Computed values

Calculations on RbSnAs in P3m1 with r2SCAN+rVV10 yield a calculated least direct gap with spin-orbit coupling of 0.56 eV.
Calculations on Au1 Br1 F2 in Pnna with r2SCAN+rVV10 yield a calculated least direct gap with spin-orbit coupling of 1.84 eV.
With r2SCAN+rVV10, we obtain for Cs2NaBiCl6 in Fm-3m a calculated least direct gap with spin-orbit coupling of 3.52 eV.
With r2SCAN+rVV10, we obtain for Ac1 Cs1 Mg1 Te3 in P21/m a calculated least direct gap with spin-orbit coupling of 2.11 eV.
With r2SCAN+rVV10, we obtain for As1 Sb1 in P213 a calculated least direct gap with spin-orbit coupling of 0.60 eV.
Calculations on NaSr2NpO6 in P21/c with DFT-r2SCAN yield a calculated least direct gap with spin-orbit coupling of 1.14 eV.
Calculations on RbLi2Sb in Pmmn with r2SCAN+rVV10 yield a calculated least direct gap with spin-orbit coupling of 1.17 eV.
Calculations on S4 Sr1 Ta1 Tl1 in P21/m with r2SCAN+rVV10 yield a calculated least direct gap with spin-orbit coupling of 2.72 eV.
With r2SCAN+rVV10, we obtain for Al1 Cd1 S1 Sb1 in R3m a calculated least direct gap with spin-orbit coupling of 0.44 eV.
Calculations on K1 Mo2 O8 Tl3 in P-3m1 with DFT-r2SCAN yield a calculated least direct gap with spin-orbit coupling of 3.63 eV.
Calculations on Zn4P6N12Te in I-43m with DFT-r2SCAN yield a calculated least direct gap with spin-orbit coupling of 4.93 eV.
Calculations on Bi1 In1 O3 in Pnma with DFT-r2SCAN yield a calculated least direct gap with spin-orbit coupling of 2.83 eV.